formula & symmetry & theory & unit cell volume [Å³] & number of formula units Z \\
\hline
RbKMg$_2$Bi$_2$ & P4mm & mBEEF & 211.2 & 1 \\